Task: estimate the r2SCAN result for Na3MoO3F3 (space group R3) (remark: signs depend on the cell's orientation).
Answer: electro-optic tensor element r33 3.56 pm/V, electro-optic tensor element r13 0.87 pm/V, electro-optic tensor element r11 0.61 pm/V, electro-optic tensor element r41 0.28 pm/V, electro-optic tensor element r51 0.22 pm/V and electro-optic tensor element r22 0.00 pm/V

Task: estimate the r2SCAN and r2SCAN+rVV10 result for ordered W0.5Mo0.5Se1.5S0.5 (space group P-6m2) (remark: signs depend on the cell's orientation).
Answer: electro-optic tensor element r22 0.31 pm/V

Task: estimate the r2SCAN result for Ag2BaSiSeS3 (space group P1) (remark: signs depend on the cell's orientation).
Answer: electro-optic tensor element r31 1.40 pm/V, electro-optic tensor element r21 1.40 pm/V, electro-optic tensor element r13 -1.08 pm/V, electro-optic tensor element r23 1.03 pm/V, electro-optic tensor element r51 -0.96 pm/V and electro-optic tensor element r52 0.88 pm/V

Q: What does r2SCAN and r2SCAN+rVV10 give for BiBaNa (space group P-62m) (remark: signs depend on the cell's orientation)?
A: The electro-optic tensor element r11 is -3.41 pm/V.

Q: What does r2SCAN give for ScMgCu3Se4 (space group P-43m) (remark: signs depend on the cell's orientation)?
A: The electro-optic tensor element r41 is 0.60 pm/V.

Q: What does r2SCAN give for Mg4P6N12Se (space group I-43m) (remark: signs depend on the cell's orientation)?
A: The electro-optic tensor element r41 is -0.87 pm/V.

Q: What does r2SCAN and r2SCAN+rVV10 give for GaScAg2Se4 (space group I-4) (remark: signs depend on the cell's orientation)?
A: The electro-optic tensor element r41 is -6.25 pm/V, the electro-optic tensor element r63 is -6.03 pm/V, the electro-optic tensor element r13 is 1.30 pm/V and the electro-optic tensor element r51 is 1.26 pm/V.

Q: What does r2SCAN and r2SCAN+rVV10 give for AlInZnTeSe3 (space group P1) (remark: signs depend on the cell's orientation)?
A: The electro-optic tensor element r12 is -0.41 pm/V, the electro-optic tensor element r61 is -0.40 pm/V, the electro-optic tensor element r33 is 0.20 pm/V, the electro-optic tensor element r13 is 0.08 pm/V, the electro-optic tensor element r43 is -0.07 pm/V and the electro-optic tensor element r32 is -0.05 pm/V.